Computed values

* BaNa₄Si₂Se₆ [C2]: r2SCAN+rVV10 electron band mass 0.70 m_0